- HfZr3In2 (P-3m1, No. 164): r2SCAN meta-GGA unit cell volume 133.0 Å³, number of formula units Z 1, volume per atom 22.17 Å³
- NaLiSe (P4/nmm, No. 129): GGA-PBEsol unit cell volume 118.3 Å³, number of formula units Z 2
- ZrTaPtGe2 (Cm, No. 8): GGA-PBEsol unit cell volume 337.5 Å³, number of atoms in the cell 20
- TaIrSi (Pnma): r2SCAN meta-GGA unit cell volume 175.9 Å³, number of atoms in the cell 12, volume per atom 14.66 Å³
- Zr4IrGa (I422, No. 97): r2SCAN+SOC unit cell volume (Z = 2) 240.5 Å³, volume per atom 20.04 Å³
- Nb3W4Mo (P4/mmm): GGA-PBEsol unit cell volume 129.9 Å³, number of atoms in the cell 8, volume per atom 16.23 Å³
- La2MgAlTe5 (Cmc2_1, No. 36): r2SCAN+rVV10 unit cell volume 1093 Å³, number of atoms in the cell 36
- Mo2GaC MAX phase (P63/mmc): r2SCAN meta-GGA unit cell volume 105.9 Å³, number of atoms in the cell 8
- Sr2CdSb2 (Cmc2_1, No. 36): HSE06 hybrid DFT unit cell volume 682.0 Å³, number of formula units Z 4
- Si2O3Cl2 (R-3): r2SCAN+D4 unit cell volume (hexagonal axes) 1649 Å³, number of atoms in the cell 84
- HfNbTe4 (P2/m): r2SCAN meta-GGA unit cell volume (6 atoms) 182.5 Å³, volume per atom 30.41 Å³
- Ca2Bi10O17 (P1, No. 1): r2SCAN+rVV10 unit cell volume 483.7 Å³, number of atoms in the cell 29
- IrO2 (P42/mnm): PET-OMat-S (machine-learned potential) unit cell volume 65.82 Å³, number of formula units Z 2, volume per atom 10.97 Å³
- UOSe (P4/nmm, No. 129): r2SCAN meta-GGA unit cell volume 108.2 Å³, number of atoms in the cell 6
- rock-salt NaBr (Fm-3m, No. 225): GGA-PBEsol unit cell volume 207.0 Å³, number of atoms in the cell 8, volume per atom 25.88 Å³
- CdSn5S6 (Cmm2): rev-vdW-DF2 unit cell volume (Z = 2) 599.3 Å³